Within r²SCAN, orthorhombic intermetallic MnCoSn in Cmcm is found to have a conventional cell volume of 184.7 Å³ and a number of formula units Z of 4.